| Crystal | Space group | Functional | Remark | Result |
|---|---|---|---|---|
| La2Ni4GaSi3 | P-4m2 | GGA-PBEsol | - | conventional cell volume (Z = 1) 159.7 Å³ |
| SbNO2F6 | Cmmm | r2SCAN+D3(BJ) | doubtful | unit cell volume (20 atoms) 258.2 Å³ |